Calculated properties

At the DFT (r2SCAN) level, La2Ag6Al9 (P6/mmm) shows a unscreened plasma energy of free electrons of 3.65 eV, a least unscreened plasma energy over polarisations of 3.59 eV, a lowest plasmon of 12.22 eV, a plasmonic quality −ε1/ε2 at 633 nm of 0.26, a sunlight absorbed by an opaque piece of 37 % and a daylight through a 10 nm film of 23 %. According to DFT (r2SCAN), orthorhombic CaNi2In3 (No. 63) has a unscreened plasma energy of free electrons of 4.09 eV, a least unscreened plasma energy over polarisations of 3.08 eV, a lowest plasmon of 12.10 eV, a plasmonic quality −ε1/ε2 at 633 nm of 0.02, a sunlight absorbed by an opaque piece of 42 % and a daylight through a 10 nm film of 27 %. According to r²SCAN+rVV10, 2H-NbS2 (No. 194) has a unscreened plasma energy of free electrons of 4.21 eV, a least unscreened plasma energy over polarisations of 2.00 eV, a lowest plasmon of 8.37 eV, a plasmonic quality −ε1/ε2 at 633 nm of 0.11, a sunlight absorbed by an opaque piece of 58 % and a daylight through a 10 nm film of 67 %. According to DFT (r2SCAN), tetragonal YGa6 (No. 125) has a unscreened plasma energy of free electrons of 4.58 eV, a least unscreened plasma energy over polarisations of 2.95 eV, a lowest plasmon of 14.09 eV, a plasmonic quality −ε1/ε2 at 633 nm of 0.04, a sunlight absorbed by an opaque piece of 35 % and a daylight through a 10 nm film of 12 %.